First-principles data

Compound  Symmetry  experiment  Theory  Result
Li4SeBr2  Amm2, orthorhombic  -  r2SCAN+D4  density 2.95 g/cm³
copper nickel manganese oxide (Cu2NiMn3O8)  R-3m, rhombohedral  CuNi0.5Mn1.5O4 (alloy, spinel): saturation moment per atom 0.45 μB (4.2 K)  r²SCAN  largest atomic moment 2.67 μB; magnetisation 0.58 T; lead of parallel spins over the best other order -39 meV per magnetic atom
InP: InP with 1 Mg, 1 P and 1 Zn added, and 2 In removed, in charge state −1, structure 530a22  -  -  Ours   (PBEsol)  energy from the start -0.43 eV
indium gallium aluminum arsenide (InGaAl4As6)  C222, orthorhombic  -  GFN1-xTB (tight binding)  bulk modulus 64 GPa